Task: estimate the DFT (r2SCAN) result for KTiCd5 in P4/nmm, #129 (remark: the magnetic order is undecided).
Answer: maximum local moment m_max 1.05 Bohr magnetons, magnetization 0.00 T, abs(P(EF)) 0.00 % and energy of the lowest non-ferromagnetic order relative to the ferromagnetic state -3 meV per magnetic atom

Q: What does DFT (r2SCAN) give for Al5MoO9 in P-3, #147?
A: The maximum local moment m_max is 0.94 Bohr magnetons, the magnetization is 0.00 T and the energy of the lowest non-ferromagnetic order relative to the ferromagnetic state is -67 meV per magnetic atom.

Q: What does DFT (r2SCAN) give for HfTi2Ge in Cmcm, #63?
A: The maximum local moment m_max is 0.62 Bohr magnetons, the magnetization is 0.00 T, the abs(P(EF)) is 0.00 % and the energy of the lowest non-ferromagnetic order relative to the ferromagnetic state is -16 meV per magnetic atom.

Q: What does DFT (r2SCAN) give for Mn2Pd2H in Cmce, #64?
A: The maximum local moment m_max is 3.76 Bohr magnetons, the magnetization is 0.00 T, the abs(P(EF)) is 0.00 % and the energy of the lowest non-ferromagnetic order relative to the ferromagnetic state is -69.6 meV per magnetic atom.

Task: estimate the r2SCAN+U result for TiTaO3 in P1, #1.
Answer: maximum local moment m_max 0.87 Bohr magnetons, magnetization 0.01 T and abs(P(EF)) 10 %

Q: What does hybrid DFT (HSE06) give for CsCoAlF6 in Imma, #74?
A: The maximum local moment m_max is 2.65 Bohr magnetons, the magnetization is 0.00 T and the energy of the lowest non-ferromagnetic order relative to the ferromagnetic state is -3 meV per magnetic atom.

Task: estimate the DFT (r2SCAN) result for Zn3MoO5 in P3.
Answer: maximum local moment m_max 0.55 Bohr magnetons, magnetization 0.00 T, abs(P(EF)) 25 % and energy of the lowest non-ferromagnetic order relative to the ferromagnetic state -37 meV per magnetic atom

Q: What does DFT (r2SCAN) give for Hf3Cu2Ag in P4/nmm (remark: the magnetic order is undecided)?
A: The maximum local moment m_max is 0.27 Bohr magnetons, the magnetization is 0.12 T, the abs(P(EF)) is 6 % and the energy of the lowest non-ferromagnetic order relative to the ferromagnetic state is 1.6 meV per magnetic atom.

Task: estimate the DFT (r2SCAN) result for Mg6FeRu3 in R32, #155.
Answer: maximum local moment m_max 2.81 Bohr magnetons, magnetization 0.00 T, abs(P(EF)) 0.00 % and energy of the lowest non-ferromagnetic order relative to the ferromagnetic state -32 meV per magnetic atom

Task: estimate the DFT (r2SCAN) result for Sr3Ir2O9 in R-3c.
Answer: maximum local moment m_max 0.93 Bohr magnetons, magnetization 0.00 T and energy of the lowest non-ferromagnetic order relative to the ferromagnetic state -92 meV per magnetic atom

Q: What does DFT (r2SCAN) give for Ce2Si2O7 (cerium disilicate) in P21/c, #14 (remark: the magnetic order is undecided)?
A: The maximum local moment m_max is 0.95 Bohr magnetons, the magnetization is 0.15 T and the energy of the lowest non-ferromagnetic order relative to the ferromagnetic state is 0.0 meV per magnetic atom.

Task: estimate the DFT (r2SCAN) result for Co3Ru3In2Al4 in P4/mmm, #123.
Answer: maximum local moment m_max 1.07 Bohr magnetons, magnetization 0.00 T, abs(P(EF)) 0.00 % and energy of the lowest non-ferromagnetic order relative to the ferromagnetic state -71 meV per magnetic atom